Computed values

Compound & Symmetry & Case & Method & Remark & Result \\
\hline
ScCo$_2$B$_6$ & Immm, No. 71 & - & r2SCAN & - & plasma frequency 2.85 eV; rms Fermi velocity 2.93 ×10⁵ m/s; resistivity times mean free path 19.5 ×10⁻¹⁶ Ω m²; lowest plasma frequency 1.91 eV; highest plasma frequency 3.58 eV; resistivity times mean free path along best axis 12.9 ×10⁻¹⁶ Ω m² \\
HfSe$_3$/SnS$_2$ bilayer & - & - & r2SCAN+rVV10 & - & binding energy 14.48 meV/Å²; spacing 3.461 Å; interface dipole -0.08 eV \\
LaPdPtIn & P-6m2, No. 187 & - & r2SCAN & - & resistivity times mean free path along worst axis 34.0 ×10⁻¹⁶ Ω m² \\
δ-Y$_2$S$_3$ & - & - & r2SCAN & - & electron Frohlich coupling 1.68; electron polaron binding 67 meV; electron polaron mass 0.96 m_e; hole Frohlich coupling 1.94; hole polaron binding 77 meV; hole polaron mass 1.4 m_e \\
MoNi$_3$ & R-3m, No. 166 & cell parameters taken from MoPd$_3$ & HSE06 & - & net moment 0.72 μB per atom \\
Nb$_4$MoGe$_3$ & I4/mcm, No. 140 & - & r2SCAN & - & interband ε2 (0.5 eV) 54; interband ε2 (0.75 eV) 46; interband ε2 (1 eV) 40; interband ε2 (1.25 eV) 32; interband ε2 (1.5 eV) 35; interband ε2 (2 eV) 26 \\
Sr$_2$ScGaO$_5$ & Cmc2$_1$, No. 36 & - & r2SCAN & - & bulk modulus 86 GPa \\
Y$_2$Pt$_4$SnGe$_3$ & P-4m2, No. 115 & - & r2SCAN & - & electrons per atom (filled shells, Sn 5p) 2.7; band centre from the Fermi level (filled shells, Sn 5p) -4.20 eV; electrons per atom (filled shells, Ge 4s) 1.4; band centre from the Fermi level (filled shells, Ge 4s) -9.48 eV; electrons per atom (filled shells, Ge 4p) 2.9; band centre from the Fermi level (filled shells, Ge 4p) -4.12 eV \\
C$_2$H$_5$N$_3$NaO$_4$PS & P-1, No. 2 & - & r2SCAN+rVV10 & - & field gradient Vzz (S) 18.0 ×10²¹ V/m²; field gradient's asymmetry (S) 0.22; quadrupole coupling size (S) 30.2 MHz; highest NQR line (S) 15.2 MHz \\
Cu$_2$MgSiSe$_4$ & I-42m, No. 121 & - & r2SCAN & signs depend on the cell's orientation & Pockels coefficient (r41) 1.54 pm/V; Pockels coefficient (r63) 1.16 pm/V \\
LaTeF & P4/nmm & - & r2SCAN shifted to the HSE06 gap & - & refractive index at 589 nm (across c) 3.26; refractive index at 589 nm (along c) 2.88 \\
Rb$_2$H$_2$Te & C2/c, No. 15 & (100) biaxial strain, ε$_∥$ = +1.6%, ε$_⊥$ = 0 & HSE06 & - & computed smallest direct gap 3.836 eV \\
VPd$_3$Cu$_2$ & P4/mmm, No. 123 & - & r2SCAN & metallic, and in good metals electrons carry most of the heat & electronic thermal conductivity by Wiedemann Franz at 300 K (PBEsol) 41 W/(m K); bulk over shear modulus 2.85; longitudinal sound speed 4.98 km/s; transverse sound speed 2.43 km/s; mean sound speed 2.73 km/s; Debye temperature 340 K; minimum lattice thermal conductivity 0.96 W/(m K) \\
In$_7$GaSn$_4$ & C2/m, No. 12 & - & r2SCAN & - & width of hyperbolic range 0.00 eV; mean interband ε2 from 800 to 2500 nm 81 \\
Tl$_2$In$_2$SeS$_3$ & C2/c, No. 15 & - & r2SCAN+rVV10 & - & volume 27.9 Å³ per atom \\
Ho2RuB6 & Pbam & neutral B vacancy, site 4h at 0.11 0.97 0.5, B-rich & r2SCAN & - & unrelaxed formation energy 3.54 eV; change of net moment without 4f moments 0.0 μB \\